{"formula": "Ba3CaSi2", "sg": "Ibam", "case": "interstitial Si, in the growth that favours it most", "xc": "r2SCAN with HSE06 band edges", "remark": "further charges may be stable", "formation energy for EF in the middle of the band gap [eV]": 1.28}
{"formula": "amorphous InSnSiOx (In:Sn:Si = 83:10:7)", "xc": "r2SCAN+rVV10", "remark": "a learned potential made the glass", "mass density ρm [g cm⁻³]": 6.594, "elastic modulus [GPa]": 107.700, "average cation coordination number": 5.537, "average bond distance [Å]": 2.124, "formation energy [eV per atom]": -1.877}
{"formula": "MoB on Cd2SeTe(110)", "xc": "r2SCAN", "interface energy per unit area [J/m^2]": 1.57}
{"formula": "HfO2", "case": "Mg migration by the interstitial mechanism, monoclinic, charge +2", "xc": "RPA+ on HSE06's orbitals", "remark": "this method missed its lab check", "ΔEm for migration in the (-1 0 2) plane [eV]": 2.92}